Calculated properties

CuCd(AsO4)(OH) (space group Pnma); r²SCAN; first-order pressure coefficient of the electronic gap -28.8 meV/GPa; calculated bandgap volume deformation potential αV 2.82 eV; calculated derivative of the smallest direct gap with respect to ln V 2.82 eV; relative change in magnetic moment per unit volumetric strain, (dM/M)/(dV/V) 0.10; bulk modulus of elasticity 98.1 GPa
K2Cu2ThS4 (space group C2/m); r²SCAN; first-order pressure coefficient of the electronic gap -41.8 meV/GPa; calculated bandgap volume deformation potential αV 1.70 eV; calculated derivative of the smallest direct gap with respect to ln V 1.70 eV; bulk modulus of elasticity 40.7 GPa
γ-SeO2 (space group Pmc21); r²SCAN+rVV10; first-order pressure coefficient of the electronic gap -0.1 meV/GPa; calculated bandgap volume deformation potential αV 0.00 eV; calculated derivative of the smallest direct gap with respect to ln V 1.13 eV; bulk modulus of elasticity 27.1 GPa
Ba4CaMn2MoO12 (space group R3m); r²SCAN+U; first-order pressure coefficient of the electronic gap 3.4 meV/GPa; calculated bandgap volume deformation potential αV -0.34 eV; calculated derivative of the smallest direct gap with respect to ln V -0.19 eV; relative change in magnetic moment per unit volumetric strain, (dM/M)/(dV/V) 0.28; bulk modulus of elasticity 101 GPa
Ba4BiTe2Br (space group I4/mmm); r²SCAN+rVV10; first-order pressure coefficient of the electronic gap -104 meV/GPa; calculated bandgap volume deformation potential αV 2.99 eV; calculated derivative of the smallest direct gap with respect to ln V 3.05 eV; bulk modulus of elasticity 28.9 GPa
SrYF5 (space group C2/c); r²SCAN; first-order pressure coefficient of the electronic gap 36.8 meV/GPa; calculated bandgap volume deformation potential αV -3.00 eV; calculated derivative of the smallest direct gap with respect to ln V -3.00 eV; bulk modulus of elasticity 81.6 GPa
AgCoInF6 (space group P-31c); r²SCAN+U; first-order pressure coefficient of the electronic gap -95.7 meV/GPa; calculated bandgap volume deformation potential αV 3.92 eV; calculated derivative of the smallest direct gap with respect to ln V 3.99 eV; relative change in magnetic moment per unit volumetric strain, (dM/M)/(dV/V) 0.00; bulk modulus of elasticity 41.0 GPa
BaSrYBiO6 (space group F-43m); r²SCAN; first-order pressure coefficient of the electronic gap 70.0 meV/GPa; calculated bandgap volume deformation potential αV -9.12 eV; calculated derivative of the smallest direct gap with respect to ln V -9.96 eV; bulk modulus of elasticity 130 GPa
K2NiAs2 (space group Cmcm); r²SCAN+rVV10; first-order pressure coefficient of the electronic gap 18.8 meV/GPa; calculated bandgap volume deformation potential αV -0.50 eV; calculated derivative of the smallest direct gap with respect to ln V -0.53 eV; bulk modulus of elasticity 26.4 GPa
CdP4O11 (space group P-1); r²SCAN; first-order pressure coefficient of the electronic gap 27.9 meV/GPa; calculated bandgap volume deformation potential αV -0.79 eV; calculated derivative of the smallest direct gap with respect to ln V -0.77 eV; bulk modulus of elasticity 28.2 GPa
CaNbSi2O7 (space group C2); r²SCAN; first-order pressure coefficient of the electronic gap -2.2 meV/GPa; calculated bandgap volume deformation potential αV 0.33 eV; calculated derivative of the smallest direct gap with respect to ln V 0.07 eV; relative change in magnetic moment per unit volumetric strain, (dM/M)/(dV/V) 0.16; bulk modulus of elasticity 151 GPa
HoP5 (space group P21/m); r²SCAN (remark: 4f levels left out); first-order pressure coefficient of the electronic gap -20.6 meV/GPa; calculated bandgap volume deformation potential αV 1.43 eV; calculated derivative of the smallest direct gap with respect to ln V 0.76 eV; bulk modulus of elasticity 69.5 GPa
C13H10N4S (space group C2/c); r²SCAN+rVV10; first-order pressure coefficient of the electronic gap -45.4 meV/GPa; calculated bandgap volume deformation potential αV 0.50 eV; calculated derivative of the smallest direct gap with respect to ln V 0.40 eV; bulk modulus of elasticity 11.0 GPa
Ba2GeO4 (space group Pnma); r²SCAN; first-order pressure coefficient of the electronic gap 39.4 meV/GPa; calculated bandgap volume deformation potential αV -2.44 eV; calculated derivative of the smallest direct gap with respect to ln V -2.44 eV; bulk modulus of elasticity 61.9 GPa
Rb2Hg3Se4 (space group Ibam); r²SCAN+rVV10; first-order pressure coefficient of the electronic gap 37.1 meV/GPa; calculated bandgap volume deformation potential αV -0.94 eV; calculated derivative of the smallest direct gap with respect to ln V -0.87 eV; bulk modulus of elasticity 25.4 GPa
CaMn2I6 (space group P-31m); r²SCAN+U+rVV10; first-order pressure coefficient of the electronic gap -78.7 meV/GPa; calculated bandgap volume deformation potential αV 1.23 eV; calculated derivative of the smallest direct gap with respect to ln V 1.05 eV; relative change in magnetic moment per unit volumetric strain, (dM/M)/(dV/V) 0.02; bulk modulus of elasticity 15.6 GPa
Cs2ZnI4 (space group Pnma); r²SCAN+rVV10; first-order pressure coefficient of the electronic gap 26.9 meV/GPa; calculated bandgap volume deformation potential αV -0.32 eV; calculated derivative of the smallest direct gap with respect to ln V -0.32 eV; bulk modulus of elasticity 12.0 GPa
Sr3GeP4 (space group Pnma); r²SCAN+rVV10; first-order pressure coefficient of the electronic gap 49.4 meV/GPa; calculated bandgap volume deformation potential αV -2.33 eV; calculated derivative of the smallest direct gap with respect to ln V -2.68 eV; bulk modulus of elasticity 47.3 GPa
ZnBeSe2 (space group Pmc21); r²SCAN; first-order pressure coefficient of the electronic gap 59.2 meV/GPa; calculated bandgap volume deformation potential αV -4.23 eV; calculated derivative of the smallest direct gap with respect to ln V -4.23 eV; bulk modulus of elasticity 71.5 GPa
CaAg6F8 (space group R-3); r²SCAN; first-order pressure coefficient of the electronic gap 9.3 meV/GPa; calculated bandgap volume deformation potential αV -0.43 eV; calculated derivative of the smallest direct gap with respect to ln V -0.56 eV; bulk modulus of elasticity 45.8 GPa
Na4Sn3F10 (space group C2/c); r²SCAN; first-order pressure coefficient of the electronic gap -115 meV/GPa; calculated bandgap volume deformation potential αV 2.55 eV; calculated derivative of the smallest direct gap with respect to ln V 1.45 eV; bulk modulus of elasticity 22.1 GPa
Rb(H2SO4)(HSO4) (space group P21/c); r²SCAN; first-order pressure coefficient of the electronic gap 186 meV/GPa; calculated bandgap volume deformation potential αV -2.92 eV; calculated derivative of the smallest direct gap with respect to ln V -2.97 eV; bulk modulus of elasticity 15.7 GPa
BaMoO3 (space group Cm); r²SCAN+U; first-order pressure coefficient of the electronic gap -20.5 meV/GPa; calculated bandgap volume deformation potential αV 2.25 eV; calculated derivative of the smallest direct gap with respect to ln V 1.90 eV; relative change in magnetic moment per unit volumetric strain, (dM/M)/(dV/V) 0.87; bulk modulus of elasticity 110 GPa
Sr12Mn6O23 (space group P-1); r²SCAN+U; first-order pressure coefficient of the electronic gap 21.8 meV/GPa; calculated bandgap volume deformation potential αV -2.74 eV; relative change in magnetic moment per unit volumetric strain, (dM/M)/(dV/V) 0.35; bulk modulus of elasticity 126 GPa
Cs2Ti(IO3)6 (space group R-3); r²SCAN; first-order pressure coefficient of the electronic gap -35.1 meV/GPa; calculated bandgap volume deformation potential αV 0.90 eV; calculated derivative of the smallest direct gap with respect to ln V 0.94 eV; bulk modulus of elasticity 25.5 GPa
Co3Cr(PO4)4 (space group Pm); r²SCAN+U; first-order pressure coefficient of the electronic gap 2.9 meV/GPa; calculated bandgap volume deformation potential αV -0.20 eV; calculated derivative of the smallest direct gap with respect to ln V -1.33 eV; relative change in magnetic moment per unit volumetric strain, (dM/M)/(dV/V) 0.04; bulk modulus of elasticity 68.9 GPa
C14H11NO (space group P21); r²SCAN+rVV10; first-order pressure coefficient of the electronic gap -147 meV/GPa; calculated bandgap volume deformation potential αV 1.55 eV; calculated derivative of the smallest direct gap with respect to ln V 1.10 eV; bulk modulus of elasticity 10.5 GPa
ordered SnSe1.5S0.5 (space group Pmn21); r²SCAN+rVV10; first-order pressure coefficient of the electronic gap -86.4 meV/GPa; calculated bandgap volume deformation potential αV 2.11 eV; calculated derivative of the smallest direct gap with respect to ln V 1.56 eV; bulk modulus of elasticity 24.5 GPa
cubic double perovskite Sr2MnWO6 (space group Fm-3m); r²SCAN+U; first-order pressure coefficient of the electronic gap -51.9 meV/GPa; calculated bandgap volume deformation potential αV 7.41 eV; calculated derivative of the smallest direct gap with respect to ln V 7.41 eV; relative change in magnetic moment per unit volumetric strain, (dM/M)/(dV/V) 0.12; bulk modulus of elasticity 143 GPa
RbKGeSeS2 (space group C2/m); r²SCAN+rVV10; first-order pressure coefficient of the electronic gap -10.4 meV/GPa; calculated bandgap volume deformation potential αV 0.20 eV; calculated derivative of the smallest direct gap with respect to ln V 0.34 eV; bulk modulus of elasticity 19.6 GPa
ordered Hf0.5Zr0.5S2 (space group C2/m); r²SCAN+rVV10; first-order pressure coefficient of the electronic gap -182 meV/GPa; calculated bandgap volume deformation potential αV 5.02 eV; calculated derivative of the smallest direct gap with respect to ln V 1.82 eV; bulk modulus of elasticity 27.6 GPa
C3H5N5 (space group P21/c); r²SCAN+rVV10; first-order pressure coefficient of the electronic gap -141 meV/GPa; calculated bandgap volume deformation potential αV 2.04 eV; calculated derivative of the smallest direct gap with respect to ln V 2.05 eV; bulk modulus of elasticity 14.4 GPa